First-principles data

crystal & symmetry & theory & result \\
\hline
Ti$_6$NbAl$_5$ & Cmmm & r2SCAN & mean net atomic charge of Ti from Bader analysis 0.83 e; mean net atomic charge of Nb from Bader analysis -0.59 e; mean net atomic charge of Al from Bader analysis -0.88 e \\
B32 LiGa & - & r2SCAN & mean net atomic charge of Li from Bader analysis 0.85 e; mean net atomic charge of Ga from Bader analysis -0.85 e \\
ZrMoC$_2$ & R$\bar{3}$m & r2SCAN & mean net atomic charge of Zr from Bader analysis 1.98 e; mean net atomic charge of Mo from Bader analysis 1.49 e; mean net atomic charge of C from Bader analysis -1.73 e \\
YRh2Ga2 & I4/mmm & r2SCAN & mean net atomic charge of Y from Bader analysis 1.82 e; mean net atomic charge of Rh from Bader analysis -0.91 e; mean net atomic charge of Ga from Bader analysis 0.00 e \\
K$_2$PbCl$_8$ & C2/m & r2SCAN+rVV10 & mean net atomic charge of K from Bader analysis 0.88 e; mean net atomic charge of Pb from Bader analysis 1.78 e; mean net atomic charge of Cl from Bader analysis -0.44 e \\
Mg$_2$As & I4/mmm & r2SCAN & mean net atomic charge of Mg from Bader analysis 1.57 e; mean net atomic charge of As from Bader analysis -2.58 e \\
Ca$_2$Pd$_6$Zn$_9$ & P6/mmm & r2SCAN & mean net atomic charge of Ca from Bader analysis 1.43 e; mean net atomic charge of Pd from Bader analysis -0.71 e; mean net atomic charge of Zn from Bader analysis 0.15 e \\
Ag$_5$GaTe$_6$ & C2/m & r2SCAN+rVV10 & mean net atomic charge of Ag from Bader analysis 0.18 e; mean net atomic charge of Ga from Bader analysis 0.65 e; mean net atomic charge of Te from Bader analysis -0.26 e \\
YZnAl$_2$ & Cmcm & r2SCAN & mean net atomic charge of Y from Bader analysis 1.48 e; mean net atomic charge of Zn from Bader analysis -1.23 e; mean net atomic charge of Al from Bader analysis -0.13 e \\
EuAg & Pnma & r2SCAN & mean net atomic charge of Eu from Bader analysis 1.16 e; mean net atomic charge of Ag from Bader analysis -1.16 e \\
Ba$_3$FeN$_3$ & P6$_3$/m & r2SCAN & mean net atomic charge of Ba from Bader analysis 1.24 e; mean net atomic charge of Fe from Bader analysis 0.87 e; mean net atomic charge of N from Bader analysis -1.50 e \\
K$_2$AgSbBr$_6$ & P2$_1$/c & r2SCAN+rVV10 & mean net atomic charge of K from Bader analysis 0.86 e; mean net atomic charge of Ag from Bader analysis 0.55 e; mean net atomic charge of Sb from Bader analysis 1.40 e; mean net atomic charge of Br from Bader analysis -0.61 e \\
CaCoGa$_3$ & Pnma & r2SCAN & mean net atomic charge of Ca from Bader analysis 1.33 e; mean net atomic charge of Co from Bader analysis -0.62 e; mean net atomic charge of Ga from Bader analysis -0.23 e \\
PdAuSe$_4$ & P2/m & r2SCAN & mean net atomic charge of Pd from Bader analysis 0.28 e; mean net atomic charge of Au from Bader analysis 0.14 e; mean net atomic charge of Se from Bader analysis -0.10 e \\
Na$_6$CdBr$_2$Cl$_6$ & Fm$\bar{3}$m & r2SCAN+rVV10 & mean net atomic charge of Na from Bader analysis 0.88 e; mean net atomic charge of Cd from Bader analysis 1.21 e; mean net atomic charge of Br from Bader analysis -0.85 e; mean net atomic charge of Cl from Bader analysis -0.80 e \\
Na2LiNpS4 & P2/m & r2SCAN & mean net atomic charge of Na from Bader analysis 0.86 e; mean net atomic charge of Li from Bader analysis 0.91 e; mean net atomic charge of Np from Bader analysis 2.04 e; mean net atomic charge of S from Bader analysis -1.17 e \\